optB86b-vdW run on Zr3W3Al2C4 (No. 156) finished: cell volume V = 164.2 Å³, number of atoms in the cell = 12
r²SCAN run on MgZnSSe (No. 10) finished: cell volume V = 146.2 Å³, number of formula units Z = 2
MACE-MPA-0 (machine-learned potential) run on Y5Ga2Ge2 (No. 8) finished: cell volume V = 438.5 Å³, number of formula units Z = 2
PBEsol run on S (No. 221) finished: cell volume V = 16.36 Å³, number of atoms in the cell = 1
r²SCAN run on BaHgS2 (No. 26) finished: cell volume V (Z = 4) = 455.0 Å³
PET-OMat-S (machine-learned potential) run on Y2Fe2CSi2 (No. 12) finished: cell volume V (Z = 2) = 215.5 Å³
r2SCAN+rVV10 run on Ni2Au (No. 227) finished: cell volume V (Z = 8) = 299.0 Å³
PBE run on TaZnB4 (No. 47) finished: cell volume V (Z = 1) = 54.87 Å³
optB88-vdW run on VNi3Se4 (No. 215) finished: cell volume V (8 atoms) = 160.5 Å³
r2SCAN+rVV10 run on Zr2Ti3Ni2 (No. 12) finished: cell volume V = 235.8 Å³, number of atoms in the cell = 14
r2SCAN+D4 run on Hg2CdBr2F4 (No. 164) finished: cell volume V (9 atoms) = 192.5 Å³
MACE-MPA-0 (machine-learned potential) run on Hg5Se2Te3 (No. 44) finished: cell volume V (20 atoms) = 693.4 Å³
r2SCAN+rVV10 run on Al2BiAs (No. 122) finished: cell volume V = 429.4 Å³, number of atoms in the cell = 16
r²SCAN run on IrAl3 (No. 194) finished: cell volume V = 122.3 Å³, number of formula units Z = 2
r2SCAN+D4 run on Nb2S4IBr3 (No. 8) finished: cell volume V (20 atoms) = 498.4 Å³
PET-OMat-S+D3(BJ) (machine-learned potential) run on Al2SiO5 (No. 63) finished: cell volume V = 298.7 Å³, number of atoms in the cell = 32
r2SCAN+rVV10 run on CsCaICl2 (No. 123) finished: cell volume V (5 atoms) = 179.4 Å³
optPBE-vdW run on Sn2TeS3 (No. 166) finished: cell volume V (hexagonal axes) = 975.0 Å³, number of formula units Z = 6
HSE06 run on HfCo3Al2 (P4/mmm) finished: cell volume V (6 atoms) = 75.28 Å³, volume per atom = 12.55 Å³
r2SCAN+SOC run on Zr5MoC2N4 (No. 187) finished: cell volume V = 144.2 Å³, number of atoms in the cell = 12
r²SCAN run on AlAsO4 (No. 82) finished: cell volume V (Z = 2) = 195.5 Å³
PBE+U run on Na2ScNiF7 (No. 74) finished: cell volume V (44 atoms) = 599.7 Å³
r2SCAN+U run on Co7(HPO4)4(PO4)2 (No. 2) finished: cell volume V (41 atoms) = 422.3 Å³, volume per atom = 10.30 Å³
PET-OMAD-S (machine-learned potential) run on SrSi2 (No. 212) finished: cell volume V = 273.3 Å³, number of formula units Z = 4, volume per atom = 22.78 Å³